Simulation summary

r2SCAN predicts that Ga$_4$Au$_3$PdLa$_2$ (No. 115) has an Au 5d orbital occupancy per atom of 9.5, an occupied Au 5d band center relative to the Fermi level of -5.29 eV, a Ga 4s orbital occupancy per atom of 1.2, an occupied Ga 4s band center relative to the Fermi level of -6.58 eV, a Ga 4p orbital occupancy per atom of 2.3 and an occupied Ga 4p band center relative to the Fermi level of -2.99 eV.

r2SCAN predicts that Sc2Au4ZnSn (R-3m) has a Sn 5s orbital occupancy per atom of 1.6, an occupied Sn 5s band center relative to the Fermi level of -7.86 eV, a Sn 5p orbital occupancy per atom of 3.3 and an occupied Sn 5p band center relative to the Fermi level of -3.58 eV.

r2SCAN+U predicts that TlPbFeF6 (P3) has a Tl 6s orbital occupancy per atom of 1.9, an occupied Tl 6s band center relative to the valence band maximum of -1.50 eV, a Tl 6p orbital occupancy per atom of 0.4, an occupied Tl 6p band center relative to the valence band maximum of -3.36 eV, a Pb 6s orbital occupancy per atom of 1.9 and an occupied Pb 6s band center relative to the valence band maximum of -5.07 eV.

r2SCAN predicts that CoK$_2$CsH$_6$ (No. 148) has a H 1s orbital occupancy per atom of 1.4 and an occupied H 1s band center relative to the valence band maximum of -2.50 eV.

r2SCAN predicts that Sc$_5$ON$_4$ (No. 71) has a Sc 3d orbital occupancy per atom of 1.5, an occupied Sc 3d band center relative to the Fermi level of -4.13 eV, an O 2p orbital occupancy per atom of 5.0, an occupied O 2p band center relative to the Fermi level of -6.43 eV, a N 2p orbital occupancy per atom of 4.3 and an occupied N 2p band center relative to the Fermi level of -4.11 eV.

r2SCAN+rVV10 gives BiLaS (No. 129) a La 5d orbital occupancy per atom of 1.8, a La 4f orbital occupancy per atom of 0.2, an occupied La 4f band center relative to the Fermi level of -2.13 eV, a Bi 6s orbital occupancy per atom of 1.7, an occupied Bi 6s band center relative to the Fermi level of -10.83 eV and a Bi 6p orbital occupancy per atom of 3.3.

r2SCAN+rVV10 gives Hg$_3$Te$_2$Cl$_2$ (No. 199) a Cl 3p orbital occupancy per atom of 5.8 and an occupied Cl 3p band center relative to the valence band maximum of -1.40 eV.

r2SCAN predicts that TiNiAuZn (F-43m) has a Zn 3d orbital occupancy per atom of 10 and an occupied Zn 3d band center relative to the Fermi level of -7.58 eV.

r2SCAN predicts that Rh3Pd2Pt3 (C2/m) has a Rh 4d orbital occupancy per atom of 8.2, an occupied Rh 4d band center relative to the Fermi level of -2.69 eV, a Pd 4d orbital occupancy per atom of 9.2, an occupied Pd 4d band center relative to the Fermi level of -3.07 eV, a Pt 5d orbital occupancy per atom of 8.9 and an occupied Pt 5d band center relative to the Fermi level of -3.55 eV.

r2SCAN predicts that Al$_2$CaSi$_2$ (No. 194) has an Al 3p orbital occupancy per atom of 2.0, an occupied Al 3p band center relative to the Fermi level of -4.56 eV, a Si 3p orbital occupancy per atom of 3.5 and an occupied Si 3p band center relative to the Fermi level of -2.84 eV.

r2SCAN gives V$_2$K$_2$Rb$_2$O$_7$ (No. 12) an O 2p orbital occupancy per atom of 4.9 and an occupied O 2p band center relative to the valence band maximum of -1.58 eV.

r2SCAN+rVV10 predicts that InYTe$_2$ (No. 166) has an Y 4d orbital occupancy per atom of 1.9, an In 5s orbital occupancy per atom of 1.9, an occupied In 5s band center relative to the Fermi level of -4.41 eV, an In 5p orbital occupancy per atom of 1.1, a Te 5s orbital occupancy per atom of 1.7 and an occupied Te 5s band center relative to the Fermi level of -12.00 eV.

r2SCAN gives YPt4Al3 (R-3m) an Y 4d orbital occupancy per atom of 1.9, an occupied Y 4d band center relative to the Fermi level of -2.39 eV, a Pt 5d orbital occupancy per atom of 9.0, an occupied Pt 5d band center relative to the Fermi level of -4.00 eV, an Al 3p orbital occupancy per atom of 2.2 and an occupied Al 3p band center relative to the Fermi level of -4.47 eV.

r2SCAN+rVV10 predicts that Hg$_3$Cs$_2$Se$_4$ (No. 72) has a Cs 5p orbital occupancy per atom of 6.0, an occupied Cs 5p band center relative to the valence band maximum of -8.14 eV, a Hg 5d orbital occupancy per atom of 9.9, an occupied Hg 5d band center relative to the valence band maximum of -6.28 eV, a Se 4p orbital occupancy per atom of 5.0 and an occupied Se 4p band center relative to the valence band maximum of -1.59 eV.

r2SCAN predicts that Sc3Rh2In (P4/mmm) has a Sc 3d orbital occupancy per atom of 1.8, an occupied Sc 3d band center relative to the Fermi level of -2.47 eV, a Rh 4d orbital occupancy per atom of 8.4, an occupied Rh 4d band center relative to the Fermi level of -3.02 eV, an In 5s orbital occupancy per atom of 1.2 and an occupied In 5s band center relative to the Fermi level of -5.86 eV.

r2SCAN predicts that Ti2NiPtGa2 (P-6m2) has a Ga 4s orbital occupancy per atom of 1.2, an occupied Ga 4s band center relative to the Fermi level of -7.32 eV, a Ga 4p orbital occupancy per atom of 2.6 and an occupied Ga 4p band center relative to the Fermi level of -3.42 eV.